Calculated properties

LaSF (Pnma) by r2SCAN -> electrons per atom (filled shells, La 5d) 1.4, band centre from the valence band top (filled shells, La 5d) -2.86 eV, electrons per atom (filled shells, La 4f) 0.2, band centre from the valence band top (filled shells, La 4f) -1.78 eV, electrons per atom (filled shells, S 3p) 4.7, band centre from the valence band top (filled shells, S 3p) -0.87 eV
RaWO4 (I41/a) by r2SCAN -> electrons per atom (filled shells, W 5d) 3.2, band centre from the valence band top (filled shells, W 5d) -3.10 eV, electrons per atom (filled shells, O 2p) 4.9, band centre from the valence band top (filled shells, O 2p) -1.59 eV
TaRuPt2 (P4/mmm) by r2SCAN -> electrons per atom (filled shells, Ta 5d) 3.8, band centre from the Fermi level (filled shells, Ta 5d) -3.84 eV, electrons per atom (filled shells, Ru 4d) 7.4, band centre from the Fermi level (filled shells, Ru 4d) -2.74 eV, electrons per atom (filled shells, Pt 5d) 8.8, band centre from the Fermi level (filled shells, Pt 5d) -4.43 eV
Ni3Ti3Te2O16 (Cm) by r2SCAN+U -> electrons per atom (filled shells, Ni 3d) 8.1, band centre from the valence band top (filled shells, Ni 3d) -3.26 eV, electrons per atom (filled shells, Ti 3d) 1.9, band centre from the valence band top (filled shells, Ti 3d) -3.70 eV, electrons per atom (filled shells, Te 5s) 0.7, band centre from the valence band top (filled shells, Te 5s) -10.14 eV
YNiIrGe2 (P4/nmm) by r2SCAN -> electrons per atom (filled shells, Ge 4s) 1.4, band centre from the Fermi level (filled shells, Ge 4s) -9.52 eV, electrons per atom (filled shells, Ge 4p) 3.0, band centre from the Fermi level (filled shells, Ge 4p) -3.97 eV